1. GaTi3N2 (P63/mmc), dilute Si solute: r2SCAN (remark: it replaces Ga; with a chemical potential of -0.75 eV for the replaced atom) heat of solution from its element -0.76 eV
2. Fe9 La1 Si4 (I4/mcm, no. 140), dilute Ga dopant: r2SCAN (remark: it replaces Fe; with a chemical potential of -0.16 eV for the replaced atom) heat of solution from its element -0.28 eV
3. L12 NiPt3, dilute Al dopant: r2SCAN (remark: it replaces Ni; with a chemical potential of -0.31 eV for the replaced atom) heat of solution from its element -2.70 eV
4. Ge2 Sc1 (Cmcm, no. 63), dilute boron on the germanium site: r2SCAN (remark: with a chemical potential of 0.0 eV for the replaced atom) heat of solution from its element 1.29 eV